DFT results

formula  space group  system  functional  remark  result  measured
Ca2ZnN2  I4/mmm  Ca-on-Zn antisite defect (CaZn)  r²SCAN with HSE06 band edges  -  unpaired electrons (charge +1) 1; unpaired electrons (charge 0) 0.00  -
La3Ga4Al4  Immm  -  r2SCAN  metallic, and in good metals electrons carry most of the heat  bulk over shear modulus 1.39; longitudinal sound speed 5.16 km/s; transverse sound speed 3.13 km/s; mean sound speed 3.45 km/s; Debye temperature 365 K; minimum lattice thermal conductivity 0.80 W/(m K)  -
La6RuAu2O  P21/c  -  r2SCAN  -  states at the Fermi level 0.77 per eV per atom  -
Nb3Mo3AlSn  R3  (2-1-13) slab  r²SCAN+rVV10  -  surface energy 2.8 J/m²  -
Ca6In5Ge  Cmmm  -  r2SCAN  -  permittivity at 633 nm (ε1) -10; permittivity at 633 nm (ε2) 12  -
Nb3Au contact on AlP(001)  -  -  r2SCAN  -  interface energy 0.78 J/m²  -
Ca3Sn  P63/m  -  r2SCAN  -  states at the Fermi level 0.30 per eV per atom  -
Sn5O2(PO4)2  P-1  electrons  HSE06 + spin-orbit coupling  -  Seebeck coefficient at 600 K (doping 1e+18 per cm³) -566 μV/K; Seebeck coefficient at 600 K (doping 1e+19 per cm³) -368 μV/K; Seebeck coefficient at 600 K (doping 1e+20 per cm³) -174 μV/K; Seebeck coefficient at 600 K (doping 1e+21 per cm³) -43 μV/K  -
Ta4GaC2  Cmcm  -  r2SCAN  -  reflectance (450 nm) 48 %; reflectance (550 nm) 53 %; reflectance (633 nm) 55 %; reflectance (650 nm) 55 %  -
Lu3Co2Si3  Cmcm  -  r2SCAN  -  density 8.88 g/cm³; energy above competing phases -9 meV/atom; cohesive energy 5.29 eV/atom; states at Fermi level 0.34 per eV per atom  -
ScTlPo2  R-3m  -  r²SCAN+rVV10  -  mean Bader charge (Sc) 1.62 e; mean Bader charge (Tl) 0.43 e; mean Bader charge (Po) -1.03 e  -
tetragonal MnAl(001)/tetragonal Cu2HgGeS4(001) junction  -  -  r²SCAN+rVV10  -  shortest distance across 2.28 Å  -
GaAs  -  temperature: 300  Boltzmann equation in PET-MAD, on a structure that the potential relaxed and DFT didn't  -  mean lattice thermal conductivity at 300 K by the Boltzmann equation in a learned potential 36.43 W/(m K); lattice thermal conductivity in its best direction at 300 K by the Boltzmann equation in a learned potential 36.43 W/(m K); lattice thermal conductivity in its worst direction at 300 K by the Boltzmann equation in a learned potential 36.43 W/(m K); ratio of the best direction's lattice thermal conductivity to the worst's at 300 K by the Boltzmann equation in a learned potential 1.00; mean lattice thermal conductivity with one isotope of each element at 300 K by the Boltzmann equation in a learned potential 37.19 W/(m K); mean width of the phonons, as a share of their frequency, at 300 K by the Boltzmann equation in a learned potential 0.52 %  thermal conductivity 0.46 W/(cm K) (high resistivity)
Sr2SnSe3  P-3m1  -  PBEsol  doubtful  static dielectric constant 27  -
SrMgAg5  I-4m2  -1% biaxial strain in the (001) plane  r²SCAN+SOC  -  theoretical band gap 0.0 eV  -
Ni5Cr(PO4)6  R3  -  r²SCAN+U  -  energy above hull 131 meV/atom; density 3.62 g/cm³  -